Within r²SCAN+D3, amorphous Ge21Si16Te63 (remark: a learned potential made the glass) is found to have a formation energy of 0.045 eV/atom. defect chalcopyrite MnGa2Se4 was studied in r²SCAN, where its shear modulus equals 21 GPa and its Young's modulus equals 54 GPa. Within r²SCAN, Ta7C3 (#147) is found to have a density of 15.06 g/cm³, a cohesive energy of 8.42 eV/atom and a states at Fermi level of 0.504 per eV per atom. Within r²SCAN+rVV10, the cubic Ag(100)/cubic Rb2SnCl6(111) interface, lattice match 4 is found to have a shortest distance across of 2.57 Å and an interface dipole of 0.0188 eV. Within AM05, AgMgRhH6 (#216) is found to have a hole mass (harmonic mean over directions) of 0.771 m_e, a shear modulus (Hill average) of 20.26 GPa, a Young's modulus (Hill average) of 55.88 GPa, an elastic constant C11 of 105.1 GPa and an elastic constant C12 of 62.92 GPa. Within AM05, BaSr3Pd (#221) is found to have a volume of 42.0 Å³ per atom. Within r²SCAN, Ba2NF (#164) is found to have a mean Bader basin volume (Ba) of 26.9 Å³, a mean Bader basin volume (N) of 18.5 Å³ and a mean Bader basin volume (F) of 16.6 Å³. Within r²SCAN+rVV10, HgSiAsH (#156) is found to have a volume of 22.4 Å³ per atom. Within r²SCAN, YCu2As2O4Te2 (#12) is found to have a net magnetic moment of 0.00 μB per atom. Within AM05, CaC4O4 (I41/amd) is found to have a volume of 13.7 Å³ per atom. CsAgUSe3 (Cmcm) was studied in r²SCAN+rVV10, where its effective density of valence states at 300 K equals 5.3e+19 per cm³, its distance to the next valence band of its spin equals 0.04 eV and its distance to the valence top of the other spin equals 0.90 eV. Within r²SCAN, HfZr2As3 (#71) is found to have a band centre from the Fermi level (filled shells, As 4p) of -4.22 eV.